DFT results

Task: estimate the DFT-PBEsol result for an As_Te center in RbAuTe [No. 194] (1/8 substitution) (remark: doubtful).
Answer: net magnetic moment of the simulation cell (spin only) 0.325 μB and maximum site-projected spin moment 0.029 μB

Task: estimate the TPSS result for Be8PO7 [No. 8] (well-separated dopants) (remark: doubtful: the run may have ended in a false, metastable or unconverged electronic or spin state).
Answer: net magnetic moment of the simulation cell (spin only) 0.483 μB and maximum site-projected spin moment 0.092 μB

Q: What does r²SCAN+rVV10 give for K substituting for Sr in cubic perovskite SrFeO3 [Pm-3m] (1 in 8) (remark: doubtful)?
A: The net magnetic moment of the simulation cell (spin only) is 30.58 μB.

Q: What does DFT-PBEsol give for a Fe_Ti center (8-fold site) in Ti5Ge3 [No. 193] (1/20 substitution) (remark: doubtful)?
A: The net magnetic moment of the simulation cell (spin only) is 1.997 μB.

Q: What does DFT-PBEsol give for a neutral V_Ga center in AgGaGeSe4 [No. 82] (56-atom supercell) (remark: doubtful: the moment doesn't fit the electron count, so bands are partly filled on this k-mesh)?
A: The net magnetic moment of the simulation cell (spin only) is 0.500 μB and the maximum site-projected spin moment is 0.074 μB.

Q: What does DFT-r2SCAN give for a Br_S center (site 6 of 7) in Ag4CdGe2S7 [No. 9] (1/14 substitution)?
A: The net magnetic moment of the simulation cell (spin only) is 1 μB and the maximum site-projected spin moment is 0.208 μB.

Task: estimate the DFT-r2SCAN result for Sc substituting for La in LaMnF5 [C2/c] (1 in 4) (remark: not the ground state).
Answer: net magnetic moment of the simulation cell (spin only) 20 μB and maximum site-projected spin moment 4.408 μB

Q: What does r²SCAN+rVV10 give for a neutral Ga vacancy (site 2 of 3) in Y2MnNi3Ga4 [P-4m2] (30-atom cell) (remark: doubtful)?
A: The net magnetic moment of the simulation cell (spin only) is 10.55 μB.

Q: What does r²SCAN+D3(BJ) give for a neutral V_Mo center (next to 6 Se) in WMo3Se7Te [No. 6] (24-atom supercell) (remark: doubtful)?
A: The net magnetic moment of the simulation cell (spin only) is 0.444 μB and the maximum site-projected spin moment is 0.116 μB.

Q: What does DFT-r2SCAN give for an Ir_Ti center in ilmenite NiTiO3 [No. 148] (1/8 substitution) (remark: not the ground state)?
A: The net magnetic moment of the simulation cell (spin only) is 15 μB and the maximum site-projected spin moment is 1.629 μB.

Q: What does rVV10 give for a Pb_In center (site 4 of 8) in In4TeSe2S [No. 6] (1/16 substitution) (remark: doubtful: the moment doesn't fit the electron count, so bands are partly filled on this k-mesh)?
A: The net magnetic moment of the simulation cell (spin only) is 0.630 μB and the maximum site-projected spin moment is 0.071 μB.

Task: estimate the r²SCAN+rVV10 result for a neutral V_O center (site 1 of 5) in Ba2OsHO6 [No. 8] (30-atom supercell) (remark: not the ground state).
Answer: net magnetic moment of the simulation cell (spin only) 3 μB and maximum site-projected spin moment 0.434 μB

Q: What does r²SCAN+D3(BJ)-ATM give for a neutral H_i center in NbVI6 [No. 162] (24-atom supercell)?
A: The net magnetic moment of the simulation cell (spin only) is 7 μB and the maximum site-projected spin moment is 2.583 μB.

Task: estimate the r²SCAN+D3(BJ) result for a neutral H interstitial in Ba4Bi2O [P21/m] (28-atom cell) (remark: doubtful).
Answer: net magnetic moment of the simulation cell (spin only) 0.500 μB and maximum site-projected spin moment 0.110 μB

Task: estimate the DFT-HSE06 result for a S_Se center (next to 3 In and 1 Mg) in MgMnIn4Se8 [No. 160] (1/16 substitution) (remark: not the ground state).
Answer: net magnetic moment of the simulation cell (spin only) 9.999 μB and maximum site-projected spin moment 4.583 μB

Q: What does r²SCAN+rVV10 give for a Li_Sn center in 2H-SnS2 (doped with 11.1% lithium) (remark: doubtful: the moment doesn't fit the electron count, so bands are partly filled on this k-mesh)?
A: The net magnetic moment of the simulation cell (spin only) is 1.551 μB and the maximum site-projected spin moment is 0.207 μB.

Task: estimate the DFT (LDA) result for a neutral Sr vacancy in Sr2SnO4 [Pbam] (28-atom cell).
Answer: net magnetic moment of the simulation cell (spin only) 2 μB and maximum site-projected spin moment 0.419 μB

Q: What does SCAN+rVV10 give for Sb substituting for Ca in Ba2CaSeO6 [Fm-3m] (1 in 4) (remark: doubtful: the moment doesn't fit the electron count, so bands are partly filled on this k-mesh)?
A: The net magnetic moment of the simulation cell (spin only) is 0.555 μB and the maximum site-projected spin moment is 0.034 μB.

Q: What does BLYP give for a Bi_Se center (site 3 of 4) in MgCd5Se4Te2 [No. 156] (1/12 substitution) (remark: doubtful)?
A: The net magnetic moment of the simulation cell (spin only) is 0.378 μB and the maximum site-projected spin moment is 0.129 μB.

Q: What does DFT (LDA) give for a Nb_W center in a sheet of WO2F2 (doped with 25% niobium)?
A: The net magnetic moment of the simulation cell (spin only) is 0.938 μB and the maximum site-projected spin moment is 0.361 μB.

Q: What does DFT-PBEsol give for Ti substituting for Ga in Ga2Se2Te [I41md] (1 in 16)?
A: The net magnetic moment of the simulation cell (spin only) is 1 μB and the maximum site-projected spin moment is 0.715 μB.

Q: What does BEEF-vdW give for a neutral Mg_Y center (6-fold site) in MgY2O4 [No. 74] (28-atom supercell)?
A: The net magnetic moment of the simulation cell (spin only) is 0.976 μB and the maximum site-projected spin moment is 0.082 μB.

Q: What does DFT-r2SCAN give for a neutral V_Li center in Li4Ca3Si2N6 [No. 12] (30-atom supercell) (remark: doubtful: the moment doesn't fit the electron count, so bands are partly filled on this k-mesh)?
A: The net magnetic moment of the simulation cell (spin only) is 0.666 μB and the maximum site-projected spin moment is 0.086 μB.